DFT results

1. KVSb4 (Pnma): GGA-PBE magnetic moment 0.00 μB per formula unit
2. Cs5BiO5 (No. 1): r2SCAN meta-GGA net magnetic moment 0.00 μB/formula unit
3. YIG (Y3Fe5O12): revPBE+D3 magnetic moment 5.0 μB/formula unit
4. InAl2TiO6 (Pnnm): r2SCAN+U total magnetic moment 0.00 μB/formula unit